DFT results

crystal & space group & method & remark & result \\
\hline
Fe2CoAl & P4/nmm, #129 & r2SCAN meta-GGA & - & mean surface energy of the equilibrium shape 2.406 J/m²; flatness of the equilibrium shape 1.02; elongation of the equilibrium shape 1; sphericity of the equilibrium shape 0.97; formation energy of a 5 nm particle -0.039 eV per atom \\
RbBa4O4 & I4/m & r2SCAN meta-GGA & with most of the surface rearranged & mean surface energy of the equilibrium shape 0.27 J/m²; flatness of the equilibrium shape 1; elongation of the equilibrium shape 1.04; sphericity of the equilibrium shape 0.87; formation energy of a 5 nm particle -2.285 eV per atom \\
CaGe & Cmcm, #63 & r2SCAN meta-GGA & - & mean surface energy of the equilibrium shape 0.63 J/m²; share of the equilibrium shape on its main form of face 61 %; flatness of the equilibrium shape 1.13; elongation of the equilibrium shape 1.17; sphericity of the equilibrium shape 0.87; formation energy of a 5 nm particle -0.623 eV per atom \\